Calculated properties

At the r2SCAN level, Au2Co2Zr5 [Cmce] shows a volume-normalised absorption cross-section of a small spherical particle in water over 400–700 nm of 13 μm²/μm³ and a volume-normalised absorption cross-section of a small spherical particle in water over 700–1350 nm of 4.2 μm²/μm³. According to r2SCAN, Ti4AlC2Se [P-6m2] has a volume-normalised absorption cross-section of a small spherical particle in water over 400–700 nm of 15 μm²/μm³ and a volume-normalised absorption cross-section of a small spherical particle in water over 700–1350 nm of 5.6 μm²/μm³. At the r²SCAN+rVV10 level, Ba2IrNSn [P4/mmm] shows a volume-normalised absorption cross-section of a small spherical particle in water over 400–700 nm of 26 μm²/μm³ and a volume-normalised absorption cross-section of a small spherical particle in water over 700–1350 nm of 10 μm²/μm³. At the r2SCAN level, CGdRu2Si [Cmcm] shows a volume-normalised absorption cross-section of a small spherical particle in water over 400–700 nm of 14 μm²/μm³ and a volume-normalised absorption cross-section of a small spherical particle in water over 700–1350 nm of 6.5 μm²/μm³. At the r²SCAN+rVV10 level, BiGa2Ge [I-42d] shows a volume-normalised absorption cross-section of a small spherical particle in water over 400–700 nm of 13 μm²/μm³ and a volume-normalised absorption cross-section of a small spherical particle in water over 700–1350 nm of 12 μm²/μm³. According to r2SCAN, BaLa3Ru [Pmmm] has a volume-normalised absorption cross-section of a small spherical particle in water over 400–700 nm of 19 μm²/μm³ and a volume-normalised absorption cross-section of a small spherical particle in water over 700–1350 nm of 6.6 μm²/μm³. At the r2SCAN level, AlCu4Ga3La2 [P-4m2] shows a volume-normalised absorption cross-section of a small spherical particle in water over 400–700 nm of 22 μm²/μm³ and a volume-normalised absorption cross-section of a small spherical particle in water over 700–1350 nm of 5.7 μm²/μm³. According to r2SCAN, TiVRuAl [F-43m] has a volume-normalised absorption cross-section of a small spherical particle in water over 400–700 nm of 6.6 μm²/μm³ and a volume-normalised absorption cross-section of a small spherical particle in water over 700–1350 nm of 3.1 μm²/μm³. According to r2SCAN, Ca3Ge8Ir3 [C2/m] has a volume-normalised absorption cross-section of a small spherical particle in water over 400–700 nm of 14 μm²/μm³ and a volume-normalised absorption cross-section of a small spherical particle in water over 700–1350 nm of 4.5 μm²/μm³. According to r2SCAN, FeNi6Rh [P-6m2] has a volume-normalised absorption cross-section of a small spherical particle in water over 400–700 nm of 11 μm²/μm³ and a volume-normalised absorption cross-section of a small spherical particle in water over 700–1350 nm of 3.3 μm²/μm³. According to r2SCAN, Ge4Ni [I4/mmm] has a volume-normalised absorption cross-section of a small spherical particle in water over 400–700 nm of 11 μm²/μm³ and a volume-normalised absorption cross-section of a small spherical particle in water over 700–1350 nm of 2.7 μm²/μm³. According to r2SCAN, Al3CuHf3Ir2 [P-62m] has a volume-normalised absorption cross-section of a small spherical particle in water over 400–700 nm of 13 μm²/μm³ and a volume-normalised absorption cross-section of a small spherical particle in water over 700–1350 nm of 3.6 μm²/μm³. According to r2SCAN, NiScZn5 [P4/mmm] has a volume-normalised absorption cross-section of a small spherical particle in water over 400–700 nm of 20 μm²/μm³ and a volume-normalised absorption cross-section of a small spherical particle in water over 700–1350 nm of 4.6 μm²/μm³. At the r2SCAN level, AuBPd3Y [P6/mmm] shows a volume-normalised absorption cross-section of a small spherical particle in water over 400–700 nm of 21 μm²/μm³ and a volume-normalised absorption cross-section of a small spherical particle in water over 700–1350 nm of 4.7 μm²/μm³. According to r2SCAN, AlAu4ScZn2 [R-3m] has a volume-normalised absorption cross-section of a small spherical particle in water over 400–700 nm of 17 μm²/μm³ and a volume-normalised absorption cross-section of a small spherical particle in water over 700–1350 nm of 3.1 μm²/μm³. According to r²SCAN+rVV10, Sb4TeY5 [Immm] has a volume-normalised absorption cross-section of a small spherical particle in water over 400–700 nm of 12 μm²/μm³ and a volume-normalised absorption cross-section of a small spherical particle in water over 700–1350 nm of 4.3 μm²/μm³. According to r2SCAN, NScSnTi2 [P4/mmm] has a volume-normalised absorption cross-section of a small spherical particle in water over 400–700 nm of 16 μm²/μm³ and a volume-normalised absorption cross-section of a small spherical particle in water over 700–1350 nm of 5.9 μm²/μm³. According to r2SCAN, AlGd2Ge2 [C2/c] has a volume-normalised absorption cross-section of a small spherical particle in water over 400–700 nm of 12 μm²/μm³ and a volume-normalised absorption cross-section of a small spherical particle in water over 700–1350 nm of 5.1 μm²/μm³. At the r2SCAN level, YAuGa [Imm2] shows a volume-normalised absorption cross-section of a small spherical particle in water over 400–700 nm of 19 μm²/μm³ and a volume-normalised absorption cross-section of a small spherical particle in water over 700–1350 nm of 5.3 μm²/μm³. At the r2SCAN level, Ag2Au2Sb [P4/mbm] shows a volume-normalised absorption cross-section of a small spherical particle in water over 400–700 nm of 16 μm²/μm³ and a volume-normalised absorption cross-section of a small spherical particle in water over 700–1350 nm of 3.4 μm²/μm³. According to r2SCAN, Al [Im-3m] has a volume-normalised absorption cross-section of a small spherical particle in water over 400–700 nm of 1.3 μm²/μm³ and a volume-normalised absorption cross-section of a small spherical particle in water over 700–1350 nm of 0.43 μm²/μm³. According to r2SCAN, Au3Mg2 [Fdd2] has a volume-normalised absorption cross-section of a small spherical particle in water over 400–700 nm of 14 μm²/μm³ and a volume-normalised absorption cross-section of a small spherical particle in water over 700–1350 nm of 3.1 μm²/μm³. According to r²SCAN+rVV10, At3Ba4P [Cmmm] has a volume-normalised absorption cross-section of a small spherical particle in water over 400–700 nm of 10 μm²/μm³ and a volume-normalised absorption cross-section of a small spherical particle in water over 700–1350 nm of 25 μm²/μm³. According to r2SCAN, HfNi2Zr2 [P4/mbm] has a volume-normalised absorption cross-section of a small spherical particle in water over 400–700 nm of 16 μm²/μm³ and a volume-normalised absorption cross-section of a small spherical particle in water over 700–1350 nm of 3.9 μm²/μm³.